formula; space group; system; theory; average Mössbauer isomer shift (IS) referenced to iridium metal [mm/s]
tetragonal AuIr3Y4; P4/mmm; 193Ir Mössbauer effect; r²SCAN; 1.52